Computed values

According to r²SCAN+D3, wolframite-type MnMoO4 (remark: D3 may have made this false) has a site-resolved spin magnetic moment of Mn of 3.93 μB.
Experimentally, MnAl2O4 (Fd-3m) has an ordered moment of 3.58 μB (spinel, for Mn, 4.2 K, tetrahedral site, inversion 0.042, not corrected for inversion, neutron diffraction). At the HSEsol level, MnAl2O4 spinel shows a site-resolved spin magnetic moment of Mn of 3.97 μB.